Calculated properties

r²SCAN predicts that AlCu3Ni3Rh (R3m) has a conventional cell volume (hexagonal axes, Z = 3) of 279.0 Å³. r²SCAN gives Ru (Fm-3m) a cell volume V (4 atoms) of 54.21 Å³. GGA-PBEsol gives BeMgPN3 (Cm) a unit cell volume of 227.0 Å³ and a number of formula units Z of 4. SCAN+rVV10 predicts that W2Se3Te (P-6m2) has a cell volume V of 260.3 Å³ and a number of formula units Z of 2. r²SCAN gives HfGa2O3 (P2_1/c) a unit cell volume of 1014 Å³, a number of atoms in the cell of 72 and a volume per atom of 14.08 Å³. GGA-PBEsol predicts that Pt2HfB2 (I4/mmm) has a unit cell volume (10 atoms) of 123.6 Å³ and a volume per atom of 12.36 Å³. r²SCAN gives LiMgAlP2 (I-4) a conventional cell volume (Z = 4) of 381.0 Å³. r2SCAN+D4 predicts that BiAs (R3) has a volume of the unit cell (hexagonal axes) of 6363 Å³, a number of formula units Z of 105 and a volume per atom of 30.30 Å³. EAM (force field) predicts that Cu3Co2Ti3 (P-62m) has a unit cell volume of 115.5 Å³ and a number of formula units Z of 1. r2SCAN+U gives Pb2V5O12 (P2/c) a cell volume (Z = 2) of 505.4 Å³. PET-OMat-S (machine-learned potential) gives HfTiMnAu (P4mm) a volume of the unit cell (4 atoms) of 65.54 Å³. SevenNet-0 (machine-learned potential) predicts that GdLaO3 (P3m1) has a volume of the unit cell of 77.76 Å³ and a number of atoms in the cell of 5.